Simulation summary

When LaLuF6 in #10 is calculated with DFT-PBE, the cell volume (8 atoms) is 128.8 Å³.
We ran SevenNet-0 (machine-learned potential) on bcc Sb and found that its cell volume (2 atoms) is 54.19 Å³.
When BaTiN2 in I-42d is calculated with SevenNet-0+D3(BJ) (machine-learned potential), the cell volume (16 atoms) is 272.1 Å³.
When Sb3AsP12 in R3m is calculated with r2SCAN+rVV10, the cell volume (hexagonal axes, 48 atoms) is 1033 Å³.
When RbMg4P2Bi in #123 is calculated with r2SCAN+D3(BJ), the cell volume (8 atoms) is 213.6 Å³ and the volume per atom is 26.70 Å³.
We ran MACE-MPA-0 (machine-learned potential) on MgCd3Te4 in #215 and found that its cell volume is 290.5 Å³, its number of formula units Z is 1 and its volume per atom is 36.31 Å³.
We ran MS1 on Heusler TiCo2Sn and found that its cell volume is 221.9 Å³, its number of atoms in the cell is 16 and its volume per atom is 13.87 Å³.
We ran DFT-PBE on ordered Ba0.5Sr0.5TiO3 in #25 and found that its cell volume (10 atoms) is 128.9 Å³ and its volume per atom is 12.89 Å³.
We ran PET-OMAD-S (machine-learned potential) on ScYN2 in P2/m and found that its cell volume is 203.7 Å³, its number of formula units Z is 4 and its volume per atom is 12.73 Å³.
We ran PET-OMAD-S (machine-learned potential) on CaLaTe2 in #123 and found that its cell volume is 127.8 Å³ and its number of atoms in the cell is 4.
We ran WC on RbScSbH in P3m1 and found that its cell volume is 120.5 Å³ and its number of formula units Z is 1.
When HfZr2Cu in #123 is calculated with r2SCAN+D3(BJ), the cell volume (4 atoms) is 78.53 Å³.
When K2AgAs in Cmcm is calculated with SevenNet-l3i5 (machine-learned potential), the cell volume is 494.4 Å³ and the number of atoms in the cell is 16.
When V2PdHgS4 in #149 is calculated with DFT-PBEsol, the cell volume (24 atoms) is 390.5 Å³ and the volume per atom is 16.27 Å³.
When NiAl in #12 is calculated with PET-OMAD-S (machine-learned potential), the cell volume (Z = 4) is 95.65 Å³.
We ran r2SCAN+rVV10 on CsLiUP2S8 in R-3c and found that its cell volume (hexagonal axes) is 5829 Å³, its number of formula units Z is 18 and its volume per atom is 24.91 Å³.
We ran r2SCAN+D3(BJ) on ordered CaMgSi0.5Ge2.5 in #6 and found that its cell volume (10 atoms) is 235.0 Å³.
When ScAuGa in #186 is calculated with PET-OMat-S (machine-learned potential), the cell volume is 112.0 Å³ and the number of formula units Z is 2.
We ran DFT-r2SCAN on LaInO3 in #194 and found that its cell volume is 157.0 Å³ and its number of formula units Z is 2.
When WIr3 in #221 is calculated with MS2, the cell volume (4 atoms) is 56.83 Å³.
We ran DFT-PBEsol on RbKCa2Sb2 in P4mm and found that its cell volume is 232.4 Å³, its number of formula units Z is 1 and its volume per atom is 38.73 Å³.
When C40 TaSi2 is calculated with DFT-r2SCAN, the cell volume is 129.7 Å³ and the number of formula units Z is 3.
When SiGe in P3m1 is calculated with PET-OMat-S (machine-learned potential), the cell volume is 131.9 Å³ and the number of atoms in the cell is 6.
When Pd2CuAu in #123 is calculated with DFT-r2SCAN, the cell volume is 59.16 Å³ and the number of formula units Z is 1.